First-principles data

Ca6Sn2NF in Fm-3m, no. 225 / DFT-r2SCAN / distance to the convex hull 0.0 meV/atom / cohesion energy 3.91 eV/atom / theoretical density 3.63 g/cm^3 / energy of formation including the spin-orbit interaction -1.442 eV/atom
glassy Al0.56Si0.31Ti0.13O1.72 / r²SCAN with HSE06's shift (remark: a learned potential made the glass) / calculated Tauc optical gap 4.279 eV / refractive index n at λ = 633 nm 1.683
GaSnF5 in C2/c, no. 15 / DFT-r2SCAN (remark: has imaginary modes) / electronic dielectric constant 2.79 / n 1.67 / linear birefringence 0.100 / sub-gap reflectivity R 0.063 / electronic polarisability 8.73 Å³ per formula unit / max. polar LO freq. 595 cm-1
M-YTaO4 in C2/c, interstitial Ta / r²SCAN with HSE06 band edges (remark: further charges may be stable) / unpaired electron count at charge +5 0.00 / unpaired electron count at charge +3 0.00 / unpaired electron count at charge +1 0.00 / unpaired electron count at charge 0 1 / unpaired electron count at charge -1 0.00
BaZr(AsO4)2 in C2/m, no. 12 / DFT-r2SCAN / position of the strongest infrared absorption band 756 cm-1 / integrated intensity of the strongest infrared absorption band 2207 km/mol / IR intensity summed over all modes 9636 km/mol / max. polar LO freq. 958 cm-1
Ti5WGe2Si2 in Cmmm, no. 65, (010) slab, 6.5 Å film / optB88-vdW (remark: doubtful: it includes the strain energy of another functional's geometry) / specific surface energy 1.39 J/m²
Mg2Pd2Pt4B in I4/mmm, no. 139 / DFT-r2SCAN / Pt–B nearest-neighbor distance 2.07 Å / Pd–B nearest-neighbor distance 2.10 Å / Mg–Pd nearest-neighbor distance 2.83 Å
TaNb2AlB8 in P6/mmm / DFT-r2SCAN / partial DOS of Ta 5d states at E_F per eV and Ta atom 0.63 / partial DOS of Nb 4d states at E_F per eV and Nb atom 0.74 / partial DOS of Al 3p states at E_F per eV and Al atom 0.031 / partial DOS of B 2p states at E_F per eV and B atom 0.094
hexagonal HfB2 / DFT-r2SCAN / one-dimensional r.m.s. amplitude of vibration of hafnium atoms at 298 K 0.042 Å / one-dimensional r.m.s. amplitude of vibration of boron atoms at 298 K 0.057 Å
InGaRhS4 in Imma, no. 74 / DFT-HSE06 / calculated band gap including spin-orbit coupling 0.00 eV
Cu2Ta4O11 in C2/c, no. 15 / DFT-r2SCAN / average QTAIM atomic volume of Cu 16.2 Å³ / average QTAIM atomic volume of Ta 8.9 Å³ / average QTAIM atomic volume of O 12.8 Å³
SrLuGaSiO6 in P21/c / DFT-r2SCAN / bulk modulus B_0 115 GPa